DFT results

Ti7Si3 (space group Fmmm) | r2SCAN | cell volume V (240 atoms) 3768 Å³ | volume per atom 15.70 Å³
ordered Cs$_{0.5}$Na$_{0.5}$MgBi (space group P4mm, tetragonal) | r2SCAN | volume of the unit cell 218.4 Å³ | number of atoms in the cell 6
Bi$_2$Mn$_2$Eu (space group P-3m1, trigonal) | PET-OMat-S (machine-learned potential) (remark: not the ground state) | unit cell volume (Z = 1) 143.0 Å³
β1-ZnNi | PBE | unit cell volume (2 atoms) 24.20 Å³
ZrSiN$_2$O (space group Cc, monoclinic) | MACE-MPA-0 (machine-learned potential) | cell volume 312.5 Å³ | number of formula units Z 4
In2BAlSb4 (space group Pm) | PBEsol | unit cell volume 232.2 Å³ | number of atoms in the cell 8 | volume per atom 29.03 Å³
ZnHgSe$_2$ (space group P3m1, trigonal) | Stillinger-Weber (force field) | unit cell volume 505.7 Å³ | number of formula units Z 5
V3CrMo (space group #63) | PET-OMat-S (machine-learned potential) | unit cell volume (Z = 4) 269.3 Å³ | volume per atom 13.46 Å³
L12 Au$_3$Pd | PBEsol | conventional cell volume 65.27 Å³ | number of atoms in the cell 4 | volume per atom 16.32 Å³
Ni8GeSi7 (space group P-1) | r2SCAN | unit cell volume (32 atoms) 386.2 Å³ | volume per atom 12.07 Å³
spinel Ni$_2$MnO$_4$ | PBEsol (remark: not the ground state) | volume of the conventional unit cell (56 atoms) 537.0 Å³
SnTi$_2$PbO$_6$ (space group P4mm, tetragonal) | PBEsol | unit cell volume 129.6 Å³ | number of formula units Z 1 | volume per atom 12.96 Å³
Ba2LaBiO6 (space group R-3) | r2SCAN | unit cell volume (hexagonal axes, Z = 3) 511.7 Å³ | volume per atom 17.06 Å³
GaBP2 (space group P-6m2) | r2SCAN+rVV10 | volume of the unit cell (4 atoms) 82.14 Å³
ordered In$_{0.75}$Ga$_{0.25}$Se (space group I-42m, tetragonal) | PBEsol | unit cell volume (16 atoms) 408.8 Å³ | volume per atom 25.55 Å³
Ge$_7$SiTe$_8$ (space group Fm-3m, cubic) | r2SCAN+rVV10 | volume of the conventional unit cell 1660 Å³ | number of formula units Z 4
CaSe$_2$O$_5$ (space group C2/c, monoclinic) | MACE-MPA-0+D3(BJ) (machine-learned potential) | conventional cell volume (Z = 4) 514.4 Å³
GaInB$_2$N$_4$ (space group P3m1, trigonal) | PET-OMAD-S (machine-learned potential) | volume of the unit cell 75.56 Å³ | number of formula units Z 1
Ti2Ru5B3 (space group Pnma) | r2SCAN | unit cell volume (40 atoms) 470.0 Å³ | volume per atom 11.75 Å³
CaSr$_2$NAs (space group P4/mmm, tetragonal) | MS2 | unit cell volume 123.5 Å³ | number of formula units Z 1 | volume per atom 24.69 Å³
Cs4TeSeS4 (space group Cm) | r2SCAN+D3(BJ)-ATM | volume of the unit cell 710.5 Å³ | number of formula units Z 2 | volume per atom 35.53 Å³
Ba2SrMn2O8 (space group R-3m) | HISS | volume of the conventional unit cell (hexagonal axes) 580.9 Å³ | number of atoms in the cell 39
ZnRhMg$_5$ (space group P4/mmm, tetragonal) | TM | unit cell volume (Z = 1) 134.1 Å³ | volume per atom 19.16 Å³
stannite ZnAg$_2$SiSe$_4$ (space group I-42m, tetragonal) | MACE-MPA-0 (machine-learned potential) | unit cell volume 401.9 Å³ | number of formula units Z 2
Si2CGe (space group Pmn21) | MACE-MPA-0 (machine-learned potential) (remark: doubtful: it relaxed to a cell whose proportions differ from the given one's by over 8%) | unit cell volume 117.4 Å³ | number of formula units Z 2
Be$_2$Zn$_3$S$_5$ (space group C2, monoclinic) | HSE06 | cell volume 349.4 Å³ | number of atoms in the cell 20 | volume per atom 17.47 Å³
SrCdSnSe4 (space group Ama2) | r2SCAN+rVV10 | unit cell volume (Z = 4) 815.1 Å³
WKCsO$_2$F$_4$ (space group Cm, monoclinic) | PBEsol | unit cell volume (Z = 2) 325.5 Å³
CaY2Ni4Al2 (space group C2/m) | r2SCAN | unit-cell volume 328.7 Å³ | number of atoms in the cell 18 | volume per atom 18.26 Å³
MgHg$_2$CdTe$_4$ (space group I-4, tetragonal) | HSE06 | volume of the unit cell 558.9 Å³ | number of formula units Z 2
CuLiH (space group P4/mmm, tetragonal) | HSE06 | unit cell volume 28.57 Å³ | number of atoms in the cell 3 | volume per atom 9.524 Å³
NbHf$_2$ScO$_8$ (space group I-4, tetragonal) | HSE06 | volume of the unit cell (24 atoms) 262.6 Å³